When Ga2SrSe4 (Cccm, #66) is calculated with r2SCAN+rVV10, the volume at 300 K is 26.90 Å³/atom, the density at 300 K is 4.79 g/cm³, the static bulk modulus is 35 GPa, the bulk modulus at 0 K is 34 GPa, the bulk modulus at 300 K is 33 GPa and the heat capacity at constant pressure at 300 K is 168.0 J/(mol K).